First-principles data

MoRu2Al in Fm-3m by PBEsol => cell volume (16 atoms) 222.3 Å³